Computed values

HSE06 gives tetragonal Ru₄MoTi₅ in P4/mmm a lowest optical-branch frequency at the BZ center (negative for an imaginary mode) of 67.68 cm⁻¹.
r2SCAN gives Ca2ScAu4Ga3 in P-4m2 an unscreened free-carrier plasma energy ħω_p of 4.04 eV, a lowest unscreened intraband plasma energy over electric-field directions of 3.08 eV, a first (lowest) plasmon energy of 11.42 eV, a negative of the ratio of the real to the imaginary part of the permittivity at 633 nm of 0.59, an absorptance averaged over the solar spectrum in the opaque limit of 35 % and a luminous transmittance T_lum for a 10 nm thin film of 30 %.
r2SCAN + spin-orbit coupling predicts that orthorhombic MnCuBaS₃ in Cmcm has a magnetocrystalline anisotropy constant of 0.12 MJ/m³, an E_MAE of 0.092 meV per magnetic atom, an anisotropy field of 0.79 T, a magnetic hardness parameter κ of 1.02, an upper bound on (BH)_max of 28 kJ/m³ and a spin part of the magnetisation of 0.38 T.
r2SCAN gives a neutral Ti vacancy in Bi2Ti4O11 in C2/m (site 4i at 0.12 0 0.53, Ti-rich) a defect formation energy without geometry optimisation of 17.15 eV and a change in total magnetization of 2 Bohr magnetons.
PET-OMAD-S (machine-learned potential) gives In2AsSb in P3m1 a GH of 19.94 GPa, a Hill Young's modulus EH of 52.14 GPa, a C11 of 71.30 GPa, a C12 of 34.51 GPa, a C13 of 26.82 GPa and a C33 of 87.65 GPa.
optB88-vdW gives RuCo2Ir2ZnGa2 in P4mm a DOS within ~0.2 eV of EF of 0.575 states/eV per atom, a spin polarisation near the Fermi level of 11.95 % and a maximum local spin moment of 1.501 Bohr magnetons.
r2SCAN predicts that orthorhombic magnesium metastannate in Pnma has an electric field gradient Vzz at Mg of -1.91 ×10²¹ V/m², a η of the EFG at Mg of 0.05, a Mg quadrupolar coupling magnitude of 9.20 MHz, a frequency of the uppermost Mg NQR line of 2.76 MHz, an electric field gradient Vzz at Sn of 6.75 ×10²¹ V/m² and a η of the EFG at Sn of 0.23.
MACE-MPA-0 (machine-learned potential) gives the Vac_{O} (q = 0) defect (site 6 of 8) in monoclinic Ti₃SiO₈ in Cm (vs. pure elements, 36 atoms/cell) a defect formation enthalpy ΔHf of 4.06 eV.
r2SCAN+rVV10 with HSE06 band edges gives the MgMoN₂(0001)/RuSb₂(010) heterointerface a valence band offset Ev(film) − Ev(substrate) of 0.704 eV and a conduction band offset Ec(film) − Ec(substrate) of 1.46 eV.
HSE06 + spin-orbit coupling predicts that holes in Ni2In-type calcium hydride in P6₃/mmc has a thermoelectric power at 900 K and a carrier density of 1e+18 cm⁻³ of 524 μV K⁻¹, a thermoelectric power at 900 K and a carrier density of 1e+19 cm⁻³ of 328 μV K⁻¹ and a thermoelectric power at 900 K and a carrier density of 1e+20 cm⁻³ of 144 μV K⁻¹.
r2SCAN predicts that trigonal Ta₂Hf₃SbN₆ in P3m1 has a DOS within ~0.4 eV of EF of 0.184 states/eV per atom.
r2SCAN+U predicts that trigonal UCaNaCl₆ in P3̄1c has a depth of the opposite-spin VBM below the overall VBM of 3.07 eV and an opposite-spin conduction band edge above the CBM of 0.44 eV.